Computed values

crystal & space group & theory & CIELAB lightness & colour parameter a* & CIE 1976 b* coordinate & C* (CIELAB color) \\
\hline
Rb4CePa3O12 & Im-3m & r²SCAN & 40 & 0.00 & -12 & 12 \\
Sc$_2$AlSnC & P4/mmm, #123 & r²SCAN & 75 & 3 & 2 & 3 \\